Simulation summary

Ag2Au4Zn (Cmmm, #65) by r2SCAN => per-atom electron population of the occupied Ag(4d) states 9.9, DOS-weighted average of E − EF over occupied Ag 4d states -4.57 eV, per-atom electron population of the occupied Au(5d) states 9.8, DOS-weighted average of E − EF over occupied Au 5d states -4.56 eV, per-atom electron population of the occupied Zn(3d) states 10, DOS-weighted average of E − EF over occupied Zn 3d states -7.94 eV
Ca2(OH)2IBr (Cm) by r2SCAN => per-atom electron population of the occupied O(2p) states 5.3, O 2p-band center vs. VBM (occupied states) -3.03 eV, per-atom electron population of the occupied H(1s) states 0.3, H 1s-band center vs. VBM (occupied states) -5.72 eV, per-atom electron population of the occupied I(5p) states 5.7, I 5p-band center vs. VBM (occupied states) -1.26 eV
Cu4Au3Al (P4/mmm, #123) by r2SCAN => per-atom electron population of the occupied Cu(3d) states 9.8, DOS-weighted average of E − EF over occupied Cu 3d states -2.97 eV, per-atom electron population of the occupied Au(5d) states 9.7, DOS-weighted average of E − EF over occupied Au 5d states -4.88 eV, per-atom electron population of the occupied Al(3p) states 2.6, DOS-weighted average of E − EF over occupied Al 3p states -4.48 eV
CoTi2O5 (cobalt dititanate) (Cmcm, #63) by r²SCAN+U => per-atom electron population of the occupied Co(3d) states 7.2, Co 3d-band center vs. VBM (occupied states) -2.52 eV, per-atom electron population of the occupied Ti(3d) states 1.9, Ti 3d-band center vs. VBM (occupied states) -4.07 eV, per-atom electron population of the occupied O(2p) states 5.0, O 2p-band center vs. VBM (occupied states) -3.37 eV
Cs2AcU3O12 (R-3m, #166) by r2SCAN => per-atom electron population of the occupied U(6d) states 1.7, DOS-weighted average of E − EF over occupied U 6d states -3.13 eV, per-atom electron population of the occupied U(5f) states 2.5, DOS-weighted average of E − EF over occupied U 5f states -1.80 eV, per-atom electron population of the occupied O(2p) states 4.5, DOS-weighted average of E − EF over occupied O 2p states -2.01 eV
Hf3ZrRu2 (P4/mmm, #123) by r2SCAN => per-atom electron population of the occupied Hf(5d) states 2.9, DOS-weighted average of E − EF over occupied Hf 5d states -2.38 eV, per-atom electron population of the occupied Zr(4d) states 3.2, DOS-weighted average of E − EF over occupied Zr 4d states -1.21 eV, per-atom electron population of the occupied Ru(4d) states 7.4, DOS-weighted average of E − EF over occupied Ru 4d states -2.76 eV
Tl5AcS4 (C2/m, #12) by r²SCAN+rVV10 => per-atom electron population of the occupied S(3p) states 4.6, S 3p-band center vs. VBM (occupied states) -2.08 eV
TiVH4 (P4/mmm, #123) by r2SCAN => per-atom electron population of the occupied Ti(3d) states 3.0, DOS-weighted average of E − EF over occupied Ti 3d states -2.90 eV, per-atom electron population of the occupied V(3d) states 4.0, DOS-weighted average of E − EF over occupied V 3d states -2.40 eV, per-atom electron population of the occupied H(1s) states 1.2, DOS-weighted average of E − EF over occupied H 1s states -6.67 eV